Computed values

| crystal | symmetry | case | method | remark | result |
|---|---|---|---|---|---|
| tetragonal TlInTe2 | - | - | r²SCAN | - | computed Eg^dir 1.07 eV |
| TiCo4Zn | F-43m | - | r²SCAN | - | slope of ln(magnetic moment) vs. ln(volume) 1.12; bulk modulus 170 GPa |
| RbLiTlI3 | P21/m | - | r²SCAN+rVV10 | - | per-atom electron population of the occupied Rb(4p) states 6.0; band center ε_4p − E_VBM of occupied Rb states -10.34 eV; per-atom electron population of the occupied Tl(6s) states 2.0; band center ε_6s − E_VBM of occupied Tl states -3.90 eV; per-atom electron population of the occupied Tl(6p) states 1.0; per-atom electron population of the occupied I(5p) states 5.5 |
| ordered Sr0.5Ca0.5F2 | P4/mmm | - | r²SCAN | without LO-TO splitting | top zone-centre optical mode 378 1/cm |
| CaH2Cl6 | C2/c | - | r²SCAN+rVV10 | - | volume per atom 25.1 Å³ per atom |
| Sr2YBiCu2O7 | Ima2 | - | r²SCAN+U | - | energy above the hull (EAH) 29 meV/atom; ρ_calc 6.57 g/cm^3; ΔEf with SOC -2.207 eV atom⁻¹ |
| Pb3TcO6 | Cmc21 | - | HSE06 | - | computed band gap 1.52 eV |
| B20 RuSi(1 0 0) surface | - | top layer Ru, then Si, from the bulk band edges | HSE06 | - | surface IP 4.70 eV |
| NbCo2Ir | P4/mmm | - | r²SCAN | - | N(EF) including spin-orbit coupling 0.57 per eV per atom; cohesive energy per atom with spin-orbit coupling (SOC) 5.75 eV atom⁻¹ |
| Cu2Ga2Te3S | C2 | - | r²SCAN+rVV10 | - | formation enthalpy -0.39 eV atom⁻¹ |
| Co2Rh3Pt4 | C2/m | - | r²SCAN | - | elastic tensor component C44 147 GPa; elastic tensor component C55 98.2 GPa; elastic tensor component C66 135 GPa; elastic tensor component C15 36.0 GPa; elastic tensor component C25 19.4 GPa; elastic tensor component C35 -29.0 GPa |
| Ba2AuP(11-20) surface | R3m | thickness t = 6.8 Å | BEEF-vdW | - | surface IP 3.28 eV |
| Pd3Au | I4/mmm | - | PBEsol | - | lowest zone-center optical phonon frequency (negative if imaginary) 128.4 1/cm |
| Tl3Ac2UTe6 | C2/m | - | r²SCAN+rVV10 | - | energy above the hull (EAH) 21 meV/atom; cohesion energy 4.14 eV atom⁻¹; ρ_calc 7.45 g/cm^3; ΔEf with SOC -1.111 eV atom⁻¹ |
| Ni2Pd2Pt5 | C2/m | - | r²SCAN | - | per-atom electron population of the occupied Ni(3d) states 8.6; nickel 3d band centre (filled states only, Fermi level at zero) -2.31 eV; per-atom electron population of the occupied Pd(4d) states 9.3; palladium 4d band centre (filled states only, Fermi level at zero) -2.96 eV; per-atom electron population of the occupied Pt(5d) states 9.0; platinum 5d band centre (filled states only, Fermi level at zero) -3.38 eV |
| C10H20I8S4 | P-1 | - | r²SCAN+rVV10 | - | formation enthalpy -0.12 eV atom⁻¹ |
| Sc5Sn3P | P63/mcm | - | r²SCAN | - | plasma energy 1.44 eV; r.m.s. Fermi speed 2.07 ×10⁵ m/s; interconnect figure of merit ρλ 54.8 ×10⁻¹⁶ Ω m²; minimum unscreened plasma frequency 1.36 eV; largest intraband plasma frequency 1.59 eV; resistivity–mean free path product along the best axis 39.2 ×10⁻¹⁶ Ω m² |
| Ni | Fm-3m | zirconium on a lattice site, sublattice concentration 1/27 | PBEsol | - | a-axis lattice constant 3.500 Å; mean distance between the dopant and its 12 nearest neighbours 2.522 Å; volume change per atom 3.256 % |
| film of monoclinic Cu6Sn5(110) on B1 LiH(100) | - | - | r²SCAN+rVV10 | this method failed a lab check: work of separation | work of interfacial separation 0.753 J m⁻² |
| ordered AgTe1.5S0.5 | Cc | - | r²SCAN+rVV10 | - | elastic tensor component C46 -7.2 GPa |
| ScGeTe4 | Cmc21 | - | SOGGA | - | mean density of states in a window of roughly ±0.4 eV centred on EF 0.424 states/eV per atom |
| zinc-blende InSb | F-43m | hydrogen at an interstitial site, in the growth regime where the defect forms most readily | r²SCAN+rVV10 with HSE06 band edges | - | formation energy for EF in the middle of the band gap 1.63 eV |
| SrCa2Cu6 | P6/mmm | - | r²SCAN | - | bulk elastic modulus 56 GPa |
| Tl2Te | P-3m1 | - | HSE06+D3 | - | computed SOC-corrected band gap 0.00 eV; energy relative to competing phases 9 meV/atom |